When IrSb2 (P21/c) is calculated with r²SCAN, the isochoric heat capacity (50 K) is 22.5 J/(mol K), the isochoric heat capacity (100 K) is 50.7 J/(mol K), the isochoric heat capacity (200 K) is 67.2 J/(mol K), the isochoric heat capacity (298 K) is 71.4 J/(mol K), the isochoric heat capacity (600 K) is 73.8 J/(mol K) and the isochoric heat capacity (1000 K) is 74.4 J/(mol K).

We ran PBEsol+DMFT on ZrNb3Si2 (Fmm2) and found that its electronic heat capacity coefficient γ is 10.620 mJ/(mol K²).

When CuRu2Y4 (R-3m) is calculated with r²SCAN, the energy above hull is 38 meV/atom, the cohesive energy is 4.99 eV/atom, the states at Fermi level is 0.47 per eV per atom, the unenhanced Sommerfeld coefficient is 7.77 mJ/(mol K²) and the density is 6.59 g/cm³.

When Ga5AlN6 (R3) is calculated with GGA-PBEsol, the lowest optical phonon at the zone centre (negative if imaginary) is 144.4 cm⁻¹, the mean electronic relative permittivity is 5.573, the mean linear thermal expansion coefficient at 300 K is 3.696 10⁻⁶/K, the mean Grüneisen parameter at 300 K is 0.823, the heat capacity at constant pressure at 300 K is 208.9 J/(mol K) and the entropy at 298.15 K is 183.8 J/(mol K).

When La2GeTe (R-3m) is calculated with r²SCAN+rVV10, the energy above hull is 0.0 meV/atom, the cohesive energy is 5.25 eV/atom, the states at Fermi level is 0.09 per eV per atom, the unenhanced Sommerfeld coefficient is 0.80 mJ/(mol K²), the density is 6.10 g/cm³ and the formation energy with spin-orbit coupling is -1.493 eV/atom.

When Sn4Ir2Sc5 (Pbam) is calculated with r²SCAN, the energy above hull is 8 meV/atom, the cohesive energy is 5.12 eV/atom, the states at Fermi level is 0.42 per eV per atom, the unenhanced Sommerfeld coefficient is 10.9 mJ/(mol K²), the density is 7.98 g/cm³ and the formation energy with spin-orbit coupling is -0.804 eV/atom.

When MnSmSbO (P4/nmm) is calculated with r²SCAN, the isochoric heat capacity (50 K) is 30.0 J/(mol K), the isochoric heat capacity (100 K) is 58.0 J/(mol K), the isochoric heat capacity (200 K) is 82.0 J/(mol K), the isochoric heat capacity (298 K) is 90.4 J/(mol K), the isochoric heat capacity (600 K) is 97.2 J/(mol K) and the isochoric heat capacity (1000 K) is 98.8 J/(mol K).

When MnIn2AlS6 (C2/c) is calculated with r²SCAN, the vibrational entropy (50 K) is 34 J/(mol K), the vibrational entropy (100 K) is 97 J/(mol K), the vibrational entropy (200 K) is 212 J/(mol K), the vibrational entropy (298 K) is 298 J/(mol K), the vibrational entropy (600 K) is 462 J/(mol K) and the vibrational entropy (1000 K) is 587 J/(mol K).

We ran r²SCAN on TaCoNi2 (P4/mmm) and found that its energy above hull is 34 meV/atom, its cohesive energy is 5.73 eV/atom, its states at Fermi level is 0.14 per eV per atom, its unenhanced Sommerfeld coefficient is 1.32 mJ/(mol K²), its density is 12.5 g/cm³ and its formation energy with spin-orbit coupling is -0.240 eV/atom.

When Ni8AlSi2 (Immm) is calculated with r²SCAN, the energy above hull is 35 meV/atom, the cohesive energy is 4.98 eV/atom, the states at Fermi level is 0.46 per eV per atom, the unenhanced Sommerfeld coefficient is 12.0 mJ/(mol K²) and the density is 7.58 g/cm³.

When ScPd2Al2 (C2/m) is calculated with r²SCAN, the energy above hull is 91 meV/atom, the cohesive energy is 4.70 eV/atom, the states at Fermi level is 0.35 per eV per atom, the unenhanced Sommerfeld coefficient is 4.10 mJ/(mol K²) and the density is 6.16 g/cm³.

When AgCaSr3 (Cm) is calculated with r²SCAN, the energy above hull is 14 meV/atom, the cohesive energy is 2.18 eV/atom, the states at Fermi level is 0.91 per eV per atom, the unenhanced Sommerfeld coefficient is 10.75 mJ/(mol K²) and the density is 3.12 g/cm³.

We ran r²SCAN+rVV10 on Ba2SrI6 (P-62m) and found that its vibrational entropy (50 K) is 114.3 J/(mol K), its vibrational entropy (100 K) is 241.2 J/(mol K), its vibrational entropy (200 K) is 387.9 J/(mol K), its vibrational entropy (298 K) is 476.1 J/(mol K), its vibrational entropy (600 K) is 631.8 J/(mol K) and its vibrational entropy (1000 K) is 747.0 J/(mol K).

When RuMnTa2 (Fm-3m) is calculated with r²SCAN, the energy above hull is 63 meV/atom, the cohesive energy is 6.58 eV/atom, the states at Fermi level is 0.71 per eV per atom, the unenhanced Sommerfeld coefficient is 6.68 mJ/(mol K²), the density is 14.39 g/cm³ and the formation energy with spin-orbit coupling is -0.238 eV/atom.

When Ba2AuBi (Fm-3m) is calculated with PET-OMAD-S (machine-learned potential), the lowest optical phonon at the zone centre (negative if imaginary) is 31.04 cm⁻¹, the mean linear thermal expansion coefficient at 300 K is 25.53 10⁻⁶/K, the mean Grüneisen parameter at 300 K is 2.109, the heat capacity at constant pressure at 300 K is 103.80 J/(mol K) and the entropy at 298.15 K is 239.12 J/(mol K).

We ran r²SCAN on CaRuO4 (I41/amd) and found that its isochoric heat capacity (50 K) is 27.0 J/(mol K), its isochoric heat capacity (100 K) is 65.4 J/(mol K), its isochoric heat capacity (200 K) is 101.4 J/(mol K), its isochoric heat capacity (298 K) is 117.6 J/(mol K), its isochoric heat capacity (600 K) is 138.6 J/(mol K) and its isochoric heat capacity (1000 K) is 145.2 J/(mol K).

We ran PBEsol+DMFT on Co2CsP2 (I4/mmm) and found that its electronic heat capacity coefficient γ is 7.515 mJ/(mol K²).

When NiMn2P (I-4) is calculated with r²SCAN, the energy above hull is 59 meV/atom, the cohesive energy is 4.09 eV/atom, the states at Fermi level is 0.39 per eV per atom, the unenhanced Sommerfeld coefficient is 3.68 mJ/(mol K²) and the density is 6.51 g/cm³.

Measurements on Ti2N (P42/mnm) find a density of 4.913 g/cm³ (X-ray density). We ran r²SCAN on Ti2N (dititanium nitride) (R-3m) and found that its energy above hull is 77 meV/atom, its cohesive energy is 6.10 eV/atom, its states at Fermi level is 0.41 per eV per atom, its unenhanced Sommerfeld coefficient is 2.88 mJ/(mol K²) and its density is 4.87 g/cm³.

We ran PBEsol+DMFT on B2 GaCo (Pm-3m) and found that its electronic heat capacity coefficient γ is 3.754 mJ/(mol K²).

When Cu3BrCl3 (P63/m) is calculated with r²SCAN+U+rVV10, the energy above hull is 51 meV/atom, the states at Fermi level is 0.73 per eV per atom, the unenhanced Sommerfeld coefficient is 11.97 mJ/(mol K²) and the density is 3.68 g/cm³.

When BaYPdNiO5 (P4mm) (at 2.5 GPa) is calculated with PBEsol+DMFT, the electronic heat capacity coefficient γ is 15.804 mJ/(mol K²).

Experiment gives Tl2Ba2CaCu2O8 (I4/mmm) a density of 7.46 g/cm³ (2212, theoretical density of ideal crystal). When Tl-2212 (TBCCO-2212) (Tl2Ba2CaCu2O8) is calculated with r²SCAN, the energy above hull is 29 meV/atom, the cohesive energy is 4.40 eV/atom, the states at Fermi level is 0.08 per eV per atom, the unenhanced Sommerfeld coefficient is 3.0 mJ/(mol K²), the density is 7.07 g/cm³ and the formation energy with spin-orbit coupling is -1.674 eV/atom.

When Pt4RhMn3 (Cmmm) is calculated with r²SCAN, the energy above hull is 22 meV/atom, the cohesive energy is 5.32 eV/atom, the states at Fermi level is 0.59 per eV per atom, the unenhanced Sommerfeld coefficient is 11.12 mJ/(mol K²), the density is 14.88 g/cm³ and the formation energy with spin-orbit coupling is -0.568 eV/atom.

When MgZrO3 (magnesium zirconium trioxide) (R-3) is calculated with first-order quasi-harmonic phonons in HSE06 (with r²SCAN's k-mesh correction), the mean linear thermal expansion at 300 K by HSE06 is 8.7 10⁻⁶/K, the mean linear thermal expansion from 300 to 1000 K by HSE06 is 10.27 10⁻⁶/K, the mean Grüneisen parameter at 300 K by HSE06 is 1.42, the thermal pressure coefficient at 300 K by HSE06 is 3.88 MPa/K, the Reuss bulk modulus at 300 K by HSE06 is 146.6 GPa and the heat capacity at constant pressure at 300 K by HSE06 is 96.5 J/(mol K).

When Y6PTe3Se2 (C2/m) is calculated with r²SCAN+rVV10, the energy above hull is 9 meV/atom, the cohesive energy is 5.38 eV/atom, the states at Fermi level is 0.38 per eV per atom, the unenhanced Sommerfeld coefficient is 10.8 mJ/(mol K²), the density is 5.85 g/cm³ and the formation energy with spin-orbit coupling is -1.832 eV/atom.

We ran PBEsol+DMFT on VZr2Si2 (P4/mbm) and found that its electronic heat capacity coefficient γ is 8.330 mJ/(mol K²).

We ran GGA-PBEsol on stannite copper cadmium tin sulphide (Cu2CdSnS4) and found that its lowest optical phonon at the zone centre (negative if imaginary) is 59.83 cm⁻¹, its mean linear thermal expansion coefficient at 300 K is 6.914 10⁻⁶/K, its mean Grüneisen parameter at 300 K is 0.845, its heat capacity at constant pressure at 300 K is 184.24 J/(mol K) and its entropy at 298.15 K is 269.44 J/(mol K).

When La2WN3 (Immm) is calculated with r²SCAN, harmonic, at constant volume, the harmonic heat capacity at 298 K by r2SCAN is 125.4 J/(mol K).

We ran r²SCAN on SrAuSi (P213) and found that its energy above hull is 43 meV/atom, its cohesive energy is 3.98 eV/atom, its states at Fermi level is 0.20 per eV per atom, its unenhanced Sommerfeld coefficient is 1.44 mJ/(mol K²), its density is 7.10 g/cm³ and its formation energy with spin-orbit coupling is -0.706 eV/atom.

When Au4Nb (R-3m) is calculated with PBEsol+DMFT, the electronic heat capacity coefficient γ is 5.940 mJ/(mol K²).

When Co2FeNb2 (Immm) is calculated with PBEsol+DMFT, the electronic heat capacity coefficient γ is 38.195 mJ/(mol K²).